[r²SCAN] B7N2P5 (space group No. 119) (remark: doubtful): extinction coefficient at 589 nm = 0.090
[GGA-PBEsol] Ti4Co3IrP4 (space group No. 215) (remark: doubtful: two programs disagree under PBEsol): extinction coefficient at 589 nm = 0.566